First-principles data

Ga12SrO19 (P63mc, no. 186) | r2SCAN meta-GGA | shear modulus G: 83.0 GPa | Young modulus: 217 GPa | Poisson ratio: 0.31 | density ρ: 6.14 g/cm3 | K: 184 GPa | universal anisotropy index A^U: 0.18
C8H7N3O4 (P-1) | r2SCAN+rVV10 | shear modulus G: 8.1 GPa | Young modulus: 21.4 GPa | Poisson ratio: 0.31 | density ρ: 1.71 g/cm3 | K: 15.1 GPa | universal anisotropy index A^U: 9.4